First-principles data

* Rb2AuCuSe2 (C2/m): GW (G0W0 from HSE06) computed band gap Eg 2.73 eV